First-principles data

DFT-r2SCAN run on AlPd2Ce in Pnma finished: cell volume V = 311.7 Å³, number of atoms in the cell = 16, volume per atom = 19.48 Å³